Computed values

Task: estimate the DFT-PBEsol result for GaOsMo5Si [P4mm].
Answer: unit-cell volume (Z = 1) 117.0 Å³

Q: What does DFT-r2SCAN give for CoZr3As2 [Pnma]?
A: The unit-cell volume is 431.3 Å³ and the number of atoms in the cell is 24.

Q: What does DFT-r2SCAN give for GaSc4S3 [I4/mmm]?
A: The unit-cell volume is 296.6 Å³, the number of atoms in the cell is 16 and the volume per atom is 18.54 Å³.

Task: estimate the MACE-MPA-0 (machine-learned potential) result for B1 magnesium sulfide.
Answer: unit-cell volume 141.8 Å³, number of formula units Z 4 and volume per atom 17.73 Å³

Q: What does r2SCAN+rVV10 give for lithium borocarbide [P63/mmc]?
A: The unit-cell volume (6 atoms) is 45.30 Å³.

Task: estimate the PET-MAD-S 1.6 (machine-learned potential) result for aluminum vanadate [C2/m].
Answer: unit-cell volume (24 atoms) 255.2 Å³

Q: What does DFT-HSE06 give for Zn2Cd3Se4Te [Cm]?
A: The unit-cell volume is 553.4 Å³, the number of atoms in the cell is 20 and the volume per atom is 27.67 Å³.

Task: estimate the PET-MAD-S 1.6+D3(BJ) (machine-learned potential) result for Ga3CuAsPTe2 [I212121].
Answer: unit-cell volume (Z = 4) 764.8 Å³

Q: What does DFT-PBEsol give for Zr8As3P [I4mm]?
A: The unit-cell volume is 453.9 Å³ and the number of formula units Z is 2.

Q: What does r2SCAN+U give for K2GeV3O10 [Pna21]?
A: The unit-cell volume is 908.8 Å³, the number of atoms in the cell is 64 and the volume per atom is 14.20 Å³.

Task: estimate the DFT-r2SCAN result for Al2CaSe4 [I422].
Answer: unit-cell volume (14 atoms) 355.3 Å³

Task: estimate the PET-OMat-S (machine-learned potential) result for NiMnS2 [Fd-3m].
Answer: unit-cell volume (Z = 16) 927.8 Å³ and volume per atom 14.50 Å³

Q: What does r2SCAN+U give for V2Li2F7 [P-1]?
A: The unit-cell volume (Z = 2) is 275.0 Å³.

Task: estimate the vdW-DF-cx result for cobalt monosilicide [P21/c].
Answer: unit-cell volume 85.41 Å³, number of atoms in the cell 8 and volume per atom 10.68 Å³

Task: estimate the DFT-r2SCAN result for Sn4Cu4PdNi7 [Pmmm].
Answer: unit-cell volume (Z = 1) 212.6 Å³ and volume per atom 13.29 Å³

Task: estimate the DFT-PBEsol result for PtMn5 [Cmmm] (remark: doubtful).
Answer: unit-cell volume 141.2 Å³, number of formula units Z 2 and volume per atom 11.76 Å³

Task: estimate the WC result for chalcopyrite silver gallium telluride.
Answer: unit-cell volume (16 atoms) 483.1 Å³

Task: estimate the HSEsol result for cubic cesium sodium iron chloride.
Answer: unit-cell volume 1078 Å³ and number of formula units Z 4

Q: What does r2SCAN+rVV10 give for TiFeN2 [R-3m]?
A: The unit-cell volume (hexagonal axes, 12 atoms) is 113.5 Å³.

Task: estimate the DFT-PBEsol result for Cu9FeTi2 [P4/mmm].
Answer: unit-cell volume 148.2 Å³ and number of atoms in the cell 12

Task: estimate the r2SCANh result for Be3MgSe4 [I-42m].
Answer: unit-cell volume (16 atoms) 308.2 Å³

Q: What does DFT-PBEsol give for Ag8SbP2 [C2/m]?
A: The unit-cell volume is 396.9 Å³, the number of formula units Z is 2 and the volume per atom is 18.04 Å³.

Q: What does DFT-PBEsol give for Hf2Ni3S2 [R-3m]?
A: The unit-cell volume (hexagonal axes) is 298.7 Å³ and the number of atoms in the cell is 21.

Q: What does DFT-PBE give for LuPd3 [Pm-3m]?
A: The unit-cell volume (4 atoms) is 68.49 Å³ and the volume per atom is 17.12 Å³.